Computed values

At the r2SCAN level, Pd<sub>5</sub>Cu<sub>2</sub>Sb [I4/mmm] shows an elastic constant C<sub>11</sub> of 231 GPa, an elastic constant C<sub>12</sub> of 125 GPa, an elastic constant C<sub>13</sub> of 153 GPa, an elastic constant C<sub>33</sub> of 192 GPa, an elastic constant C<sub>44</sub> of 72.7 GPa and an elastic constant C<sub>66</sub> of 43.4 GPa.
According to r2SCAN, CuS<sub>3</sub>O<sub>9</sub> [Cc] has an elastic constant C<sub>44</sub> of 23.0 GPa, an elastic constant C<sub>55</sub> of 19.3 GPa, an elastic constant C<sub>66</sub> of 14.5 GPa, an elastic constant C<sub>15</sub> of -8.7 GPa, an elastic constant C<sub>25</sub> of 2.4 GPa and an elastic constant C<sub>35</sub> of 0.3 GPa.
According to r2SCAN, Y6GaSi2 [Immm] has an elastic constant C<sub>44</sub> of 47.4 GPa, an elastic constant C<sub>55</sub> of 45.0 GPa and an elastic constant C<sub>66</sub> of 45.4 GPa.
At the r2SCAN level, SnGe<sub>3</sub>O<sub>8</sub> [Immm] shows an elastic constant C<sub>44</sub> of 53.9 GPa, an elastic constant C<sub>55</sub> of 108 GPa and an elastic constant C<sub>66</sub> of 161 GPa.